DFT results

[r2SCAN] rhombohedral Al3PdSr2 in R-3m, No. 166: G-modulus = 38.3 GPa, elastic modulus (E) = 94.9 GPa, Poisson ratio = 0.24, volumetric mass density = 4.50 g/cc, bulk modulus = 60.6 GPa, universal elastic anisotropy (A_U) = 0.01
[r2SCAN] Nb2Ni2Pd in P4/mbm: G-modulus = 78.5 GPa, elastic modulus (E) = 210 GPa, Poisson ratio = 0.34, volumetric mass density = 9.44 g/cc, bulk modulus = 216 GPa, universal elastic anisotropy (A_U) = 0.50
[r2SCAN] YMg4Cu in Cmmm: G-modulus = 25 GPa, elastic modulus (E) = 64 GPa
[r2SCAN] B2 osmium monosilicide: G-modulus = 142 GPa, elastic modulus (E) = 372 GPa
[r2SCAN] orthorhombic yttrium orthoaluminate (YAlO3) in Cmcm, No. 63: G-modulus = 132 GPa, elastic modulus (E) = 329 GPa
[PBEsol] orthorhombic Sc3SbTe in Pnma, No. 62: G-modulus = 34 GPa, elastic modulus (E) = 89 GPa
[r2SCAN] cubic CuTcZr2 in Fm-3m, No. 225: G-modulus = 48 GPa, elastic modulus (E) = 129 GPa
[r2SCAN] hexagonal Ga2CuPtTi2 in P-6m2, No. 187: G-modulus = 72.8 GPa, elastic modulus (E) = 188 GPa, Poisson ratio = 0.29, volumetric mass density = 9.12 g/cc, bulk modulus = 149 GPa, universal elastic anisotropy (A_U) = 0.27
[r2SCAN] hexagonal Ti4Y2Ba6O17 in P6_3/mmc, No. 194: G-modulus = 56 GPa, elastic modulus (E) = 144 GPa
[r2SCAN] BaNi2In2 in C2/m: G-modulus = 25.0 GPa, elastic modulus (E) = 64.2 GPa, Poisson ratio = 0.28, volumetric mass density = 7.07 g/cc, bulk modulus = 43.7 GPa, universal elastic anisotropy (A_U) = 1.2
[r2SCAN] hexagonal NbYB4 in P6/mmm, No. 191: G-modulus = 221 GPa, elastic modulus (E) = 500 GPa
[r2SCAN] AlH3 in Pnnm: G-modulus = 32.3 GPa, elastic modulus (E) = 78.8 GPa, Poisson ratio = 0.22, volumetric mass density = 1.31 g/cc, bulk modulus = 47.0 GPa, universal elastic anisotropy (A_U) = 0.67 [measured: AlH3 (R-3c): bulk modulus 47.9 GPa (298 K, DAC XRD compression); AlH3 (α, R-3c): density 1.477 g/cm³]
[r2SCAN] SrCuZn3 in Cmcm: G-modulus = 18.7 GPa, elastic modulus (E) = 50.9 GPa, Poisson ratio = 0.36, volumetric mass density = 5.94 g/cc, bulk modulus = 59.1 GPa, universal elastic anisotropy (A_U) = 1.8
[r2SCAN] orthorhombic Pd2DySi in Pnma, No. 62: G-modulus = 52.5 GPa, elastic modulus (E) = 140 GPa, Poisson ratio = 0.33, volumetric mass density = 9.62 g/cc, bulk modulus = 138 GPa, universal elastic anisotropy (A_U) = 0.17
[r2SCAN] tetragonal Ga2BeGeN4 in P-42m, No. 111: G-modulus = 130 GPa, elastic modulus (E) = 322 GPa
[r2SCAN] orthorhombic PtFe5 in Cmmm, No. 65: G-modulus = 83.5 GPa, elastic modulus (E) = 219 GPa, Poisson ratio = 0.31, volumetric mass density = 10.5 g/cc, bulk modulus = 195 GPa, universal elastic anisotropy (A_U) = 0.90
[r2SCAN] tetragonal PdLaSi3 in I4mm, No. 107: G-modulus = 58.3 GPa, elastic modulus (E) = 149 GPa, Poisson ratio = 0.28, volumetric mass density = 5.95 g/cc, bulk modulus = 112 GPa, universal elastic anisotropy (A_U) = 0.14
[r2SCAN] Sc3CuC4 in Immm: G-modulus = 103 GPa, elastic modulus (E) = 255 GPa, Poisson ratio = 0.24, volumetric mass density = 4.46 g/cc, bulk modulus = 163 GPa, universal elastic anisotropy (A_U) = 0.40
[r2SCAN] tetragonal ordered Hf0.2Zr0.8N in I4/m, No. 87: G-modulus = 157 GPa, elastic modulus (E) = 393 GPa
[r2SCAN] tetragonal GaNi4Y2Ge3 in P-4m2, No. 115: G-modulus = 55.0 GPa, elastic modulus (E) = 145 GPa, Poisson ratio = 0.32, volumetric mass density = 7.38 g/cc, bulk modulus = 133 GPa, universal elastic anisotropy (A_U) = 0.39
[r2SCAN] MoBe3 in R-3m: G-modulus = 164 GPa, elastic modulus (E) = 380 GPa
[r²SCAN+U] triclinic FeBaBP2O9 in P-1, No. 2: G-modulus = 45.2 GPa, elastic modulus (E) = 117 GPa, Poisson ratio = 0.29, volumetric mass density = 3.97 g/cc, bulk modulus = 91.8 GPa, universal elastic anisotropy (A_U) = 0.71
[r2SCAN] monoclinic Ru2Sr2CP2 in C2/m, No. 12: G-modulus = 48.5 GPa, elastic modulus (E) = 123 GPa, Poisson ratio = 0.27, volumetric mass density = 5.64 g/cc, bulk modulus = 88.3 GPa, universal elastic anisotropy (A_U) = 0.64
[r2SCAN] orthorhombic Ga5Fe12V6Ge in Cmmm, No. 65: G-modulus = 96 GPa, elastic modulus (E) = 240 GPa
[r²SCAN+U] trigonal TcTi2Sr3O9 in P-3m1, No. 164: G-modulus = 113 GPa, elastic modulus (E) = 283 GPa
[r2SCAN] hexagonal AuY4C2S in P-6m2, No. 187: G-modulus = 53.9 GPa, elastic modulus (E) = 138 GPa, Poisson ratio = 0.28, volumetric mass density = 6.37 g/cc, bulk modulus = 102 GPa, universal elastic anisotropy (A_U) = 0.08
[r²SCAN+rVV10] triclinic boric acid: G-modulus = 10.3 GPa, elastic modulus (E) = 26.2 GPa, Poisson ratio = 0.28, volumetric mass density = 1.69 g/cc, bulk modulus = 14.5 GPa, universal elastic anisotropy (A_U) = 5.8 [measured: density 1.5 g/cm³ (sassolite, calculated from unit cell)]
[r2SCAN] orthorhombic Sn2Sc2O7 in Pmmn, No. 59: G-modulus = 80 GPa, elastic modulus (E) = 210 GPa
[r²SCAN+U+rVV10] chalcocyanite (copper sulfate): G-modulus = 36 GPa, elastic modulus (E) = 94 GPa
[r2SCAN] Nb2CoB2 in P4/mbm: G-modulus = 174 GPa, elastic modulus (E) = 425 GPa, Poisson ratio = 0.22, volumetric mass density = 7.81 g/cc, bulk modulus = 255 GPa, universal elastic anisotropy (A_U) = 0.50
[r²SCAN+U] monoclinic Ni2MgO4 in Cm, No. 8: G-modulus = 66.2 GPa, elastic modulus (E) = 177 GPa, Poisson ratio = 0.34, volumetric mass density = 4.92 g/cc, bulk modulus = 179 GPa, universal elastic anisotropy (A_U) = 1.1
[r2SCAN] cubic Ga4LiGeO8 in F-43m, No. 216: G-modulus = 55 GPa, elastic modulus (E) = 148 GPa